DFT results

HgBiAs (Cm, No. 8) was studied in r2SCAN+rVV10, where its cell volume equals 334.0 Å³ and its number of formula units Z equals 4.

Within r²SCAN, B2 HfRu (Pm-3m, No. 221) is found to have a cell volume of 33.72 Å³ and a number of atoms in the cell of 2.

NbTeSeBr2 (C2/m) was studied in r2SCAN+rVV10, where its cell volume (20 atoms) equals 550.6 Å³.

YAlN2 (R3m, No. 160) was studied in SevenNet-0 (machine-learned potential), where its cell volume (hexagonal axes) equals 177.3 Å³ and its number of formula units Z equals 3.

Within r²SCAN, Sr2RuGa (R3m, No. 160) is found to have a cell volume (hexagonal axes, 12 atoms) of 395.6 Å³.

Within PBEsol+D3(BJ), antifluorite Li2O is found to have a cell volume of 94.16 Å³ and a number of atoms in the cell of 12.

Within r²SCAN, TlIn2Bi (P4/mmm) is found to have a cell volume of 117.2 Å³ and a number of formula units Z of 1.

Within PET-OMat-S (machine-learned potential), Ag4MnNiGe2S8 (Amm2, No. 38) is found to have a cell volume (32 atoms) of 692.3 Å³.

CsSrH3 (Pm-3m, No. 221) was studied in SCAN, where its cell volume equals 112.8 Å³ and its number of atoms in the cell equals 5.

Mg2Zn3Se2Te3 (R3m, No. 160) was studied in r²SCAN, where its cell volume (hexagonal axes) equals 834.4 Å³, its number of formula units Z equals 3 and its volume per atom equals 27.81 Å³.

rhombohedral BiAlO3 (R3c) was studied in GGA-PBEsol, where its cell volume (hexagonal axes) equals 330.3 Å³, its number of atoms in the cell equals 30 and its volume per atom equals 11.01 Å³.

MgCdSi2P4 (I-4, No. 82) was studied in PBEsol+D3(BJ), where its cell volume equals 324.3 Å³ and its number of formula units Z equals 2.

rhombohedral Al4C3 (R-3m, No. 166) was studied in r²SCAN, where its cell volume (hexagonal axes) equals 239.8 Å³ and its number of atoms in the cell equals 21.

ScCoRhSi2 (I-4m2, No. 119) was studied in r²SCAN, where its cell volume equals 144.5 Å³ and its number of formula units Z equals 2.

Lu6Cu2ZnAg3 (I4mm, No. 107) was studied in GGA-PBEsol, where its cell volume equals 487.9 Å³, its number of atoms in the cell equals 24 and its volume per atom equals 20.33 Å³.

Within r2SCAN+rVV10, Cr4Al23 (P63/mmc, No. 194) is found to have a cell volume of 817.5 Å³ and a number of atoms in the cell of 54.